First-principles data

Calculations on K2PdSb2 (space group Cmcm) with r²SCAN+rVV10 yield a cell volume V of 608.4 Å³, a number of atoms in the cell of 20 and a volume per atom of 30.42 Å³.
With r²SCAN+rVV10, we obtain for CsRhSe₂O₈ (space group P3̄, trigonal) a cell volume V of 188.6 Å³ and a number of formula units Z of 1.
Calculations on RhBaSb₂ (space group Cmcm, orthorhombic) with r²SCAN+rVV10 yield a cell volume V (Z = 4) of 431.8 Å³ and a volume per atom of 26.99 Å³.
Calculations on Co₄Cu₃Si (space group I4/mmm, tetragonal) with LDA yield a cell volume V of 165.7 Å³ and a number of atoms in the cell of 16.
With HSE, we obtain for TiRuCN (space group Amm2, orthorhombic) a cell volume V of 155.6 Å³ and a number of formula units Z of 4.
With r²SCAN+U, we obtain for UInCaCl₆ (space group P3̄1c, trigonal) a cell volume V of 601.9 Å³, a number of formula units Z of 2 and a volume per atom of 33.44 Å³.
Calculations on Mg2Zr2Cd (space group I4/mmm) with r²SCAN yield a cell volume V (Z = 2) of 218.8 Å³ and a volume per atom of 21.88 Å³.
Calculations on U3Rh2PtZn3 (space group P-62m) with r²SCAN yield a cell volume V of 171.5 Å³, a number of formula units Z of 1 and a volume per atom of 19.06 Å³.
With r²SCAN, we obtain for CrPd12Zn3 (space group P4/mmm) a cell volume V of 233.1 Å³ and a number of atoms in the cell of 16.
With r²SCAN, we obtain for Ni₂Ta₄C (space group Fd3̄m, cubic) a cell volume V of 1567 Å³ and a number of formula units Z of 16.
With optB86b-vdW, we obtain for InPt₅ (space group P6̄2m, hexagonal) a cell volume V of 96.57 Å³ and a number of atoms in the cell of 6.
With GGA-PBEsol, we obtain for Tl2PtCl6 (space group Fm-3m) a cell volume V of 908.5 Å³ and a number of formula units Z of 4.
With HSE, we obtain for Sn₂GeSi (space group I4̄2d, tetragonal) a cell volume V (16 atoms) of 446.1 Å³ and a volume per atom of 27.88 Å³.
With r²SCAN+U, we obtain for defect pyrochlore Fe₂RbF₆ a cell volume V of 529.6 Å³ and a number of atoms in the cell of 36.
With LDA, we obtain for SnMg₃S₄ (space group P4/mmm, tetragonal) a cell volume V (Z = 1) of 153.3 Å³.
With GAM, we obtain for GaTi₂Hf (space group Pmmm, orthorhombic) a cell volume V of 71.39 Å³ and a number of formula units Z of 1.
With r²SCAN, we obtain for NbBiCs₄Br₄Cl₈ (space group C2/m, monoclinic) a cell volume V (Z = 2) of 1258 Å³.
With r²SCAN, we obtain for α-Sn (space group Fd3̄m, cubic) a cell volume V of 283.1 Å³ and a number of atoms in the cell of 8.
With GGA-PBE, we obtain for HfBaS₃ (space group P3m1, trigonal) a cell volume V (5 atoms) of 128.4 Å³.
Calculations on ZnPbTe₂ (space group R3m, rhombohedral) with AM05 yield a cell volume V (hexagonal axes) of 442.9 Å³ and a number of formula units Z of 3.
With r²SCANh, we obtain for AuTeI (space group P2₁/c, monoclinic) a cell volume V (12 atoms) of 420.8 Å³ and a volume per atom of 35.07 Å³.
With r²SCAN, we obtain for Sn₂AgSc (space group P4/mmm, tetragonal) a cell volume V (Z = 1) of 86.36 Å³ and a volume per atom of 21.59 Å³.
Calculations on Mn3Ag2Ge3 (space group Pn-3m) with GGA-PBE yield a cell volume V of 256.5 Å³ and a number of formula units Z of 2.
Calculations on PuUKCl₆ (space group P3̄1c, trigonal) with r²SCAN+U yield a cell volume V (Z = 2) of 616.3 Å³.
With GGA-PBE, we obtain for β-GaAlO₃ a cell volume V (20 atoms) of 193.4 Å³.
With WC, we obtain for ZnPdCuMg (space group F4̄3m, cubic) a cell volume V of 224.9 Å³ and a number of atoms in the cell of 16.
With rigid-ion Morse (force field), we obtain for SnAl₂BaO₆ (space group P4/mmm, tetragonal) a cell volume V of 107.5 Å³ and a number of atoms in the cell of 10.
Calculations on trigonal Se (space group P3₁21, trigonal) with rev-vdW-DF2 yield a cell volume V (3 atoms) of 75.66 Å³.
With MACE-MPA-0 (machine-learned potential), we obtain for Hg₃Cd₂Te₅ (space group R3m, rhombohedral) a cell volume V (hexagonal axes) of 1108 Å³, a number of formula units Z of 3 and a volume per atom of 36.93 Å³.
With r²SCAN, we obtain for WSi₂P₄ (space group R3m, rhombohedral) a cell volume V (hexagonal axes, 21 atoms) of 401.3 Å³.
Calculations on Mg₃Gd₂Ca₄ (space group I4/mmm, tetragonal) with GGA-PBE yield a cell volume V (18 atoms) of 603.5 Å³.
Calculations on Pt3STe5 (space group R3) with r²SCAN+D3(BJ) yield a cell volume V (hexagonal axes) of 644.7 Å³ and a number of formula units Z of 3.